- Sr₃InAlSi₂ [Imm2, no. 44]: DFT-r2SCAN real part ε1 of the complex permittivity for 633 nm light 11, imaginary part of the dielectric function at 633 nm 12
- AgPtO₂ [P2/m, no. 10], point defect Hᵢ: DD-RSH-CAM (+1/0) donor level above the valence band 1.94 eV, (+1/0) donor level below the conduction band 0.04 eV, (0/-1) acceptor level above the valence band 1.95 eV, (0/-1) acceptor level below the conduction band 0.03 eV
- C₂₀H₂₄CoN₁₄O₄ [P-1, no. 2]: r2SCAN+rVV10 E_f -0.1 eV per atom
- Sc₃S₄ [C2/m, no. 12]: DFT-r2SCAN TCR at room temperature 0.39 % per K, ρ(77 K) 3.3 uOhm cm, ρ_wire (8 nm, 300 K, best of three axes) 47 uOhm cm, current-weighted average electron MFP ⟨ℓ⟩ at room temperature 8.2 nm, Drude lifetime τD at room temperature 14 fs, electron thermal conductivity ke at room temperature (WF law) 22 W m-1 K-1